Calculated properties

Formula; Space group; Functional; Result
Ag2CuGeS4; I-4; DFT (r2SCAN); "imaginary part of the interband dielectric function at 3 eV 2.3; imaginary part of the interband dielectric function at 5 eV 6.9"
SrRh3Ga2; P6/mmm; DFT (r2SCAN); "imaginary part of the interband dielectric function at 0.5 eV 22; imaginary part of the interband dielectric function at 0.75 eV 37; imaginary part of the interband dielectric function at 1 eV 55; imaginary part of the interband dielectric function at 1.25 eV 31; imaginary part of the interband dielectric function at 1.5 eV 15; imaginary part of the interband dielectric function at 2 eV 13"
Au4InSnBi2; Imma; DFT (r2SCAN); "imaginary part of the interband dielectric function at 0.5 eV 135; imaginary part of the interband dielectric function at 0.75 eV 61; imaginary part of the interband dielectric function at 1 eV 38; imaginary part of the interband dielectric function at 1.25 eV 30; imaginary part of the interband dielectric function at 1.5 eV 29; imaginary part of the interband dielectric function at 2 eV 19"
LaCuSn3; Cmmm; DFT (r2SCAN); "imaginary part of the interband dielectric function at 0.5 eV 93; imaginary part of the interband dielectric function at 0.75 eV 46; imaginary part of the interband dielectric function at 1 eV 33; imaginary part of the interband dielectric function at 1.25 eV 28; imaginary part of the interband dielectric function at 1.5 eV 25; imaginary part of the interband dielectric function at 2 eV 20"